Simulation summary

Task: estimate the r2SCAN+rVV10 result for C10H9Mo2N3O8 (P-1).
Answer: 4d-projected electron count per Mo site in the occupied bands 3.4, centroid of the occupied Mo 4d PDOS (E_VBM = 0) -4.41 eV, 2p-projected electron count per C site in the occupied bands 2.7, centroid of the occupied C 2p PDOS (E_VBM = 0) -4.98 eV, 2p-projected electron count per O site in the occupied bands 4.7 and centroid of the occupied O 2p PDOS (E_VBM = 0) -2.88 eV

Task: estimate the r2SCAN result for molybdic oxide (P63/m, no. 176).
Answer: mean Bader basin volume V_Bader of Mo 9.5 Å³ and mean Bader basin volume V_Bader of O 15.4 Å³